Simulation summary

ScPuO5 in C2/c was studied in DFT-r2SCAN, where its nearest neighbours (Pu–O) equals 1.87 Å and its nearest neighbours (Sc–O) equals 2.05 Å.
Within DFT-r2SCAN, the (010) surface plane of orthorhombic SnGe₃O₈ in Cmmm, no. 65 is found to have a surface energy of 1.2 J/m².
monoclinic Rb₂KPbCl₆ in P2₁/c, no. 14 was studied in r2SCAN+rVV10, where its quadrupole coupling size (K) equals 0.879 MHz, its highest NQR line (K) equals 0.444 MHz, its field gradient Vzz (Pb) equals 2.58 ×10²¹ V/m² and its field gradient's asymmetry (Pb) equals 0.72.
Within PET-MAD-S 1.6 (machine-learned potential), monoclinic InGa₃As₃N in Pm, no. 6 (ε = +3.6% along [001], all other strain components zero) is found to have a lowest optical phonon at the zone centre (negative if imaginary) of 62.53 cm⁻¹.
Within DFT-HSE06, the (001) surface of Fe2PdNi6 in C2/m (7.1 Å film) is found to have a computed band gap of 0.0 eV.
Y8Se3S4 in C2/m was studied in DFT-r2SCAN, where its states at the Fermi level equals 0.41 per eV per atom.
monoclinic Sr₂Mg₂SiSn in P2₁/m, no. 11 was studied in PET-OMAD-S (machine-learned potential), where its bulk modulus equals 38 GPa.
Within DFT-r2SCAN, hexagonal Zr₂Fe₃Sn in P6₃/mmc, no. 194 is found to have an electrons per atom (filled shells, Zr 4d) of 3.1, a band centre from the Fermi level (filled shells, Zr 4d) of -2.10 eV, an electrons per atom (filled shells, Fe 3d) of 6.8, a band centre from the Fermi level (filled shells, Fe 3d) of -2.38 eV, an electrons per atom (filled shells, Sn 5s) of 1.3 and a band centre from the Fermi level (filled shells, Sn 5s) of -8.53 eV.